1. Nb10PtAu (P-1, triclinic): HSE03 unit-cell volume 210.7 Å³, number of formula units Z 1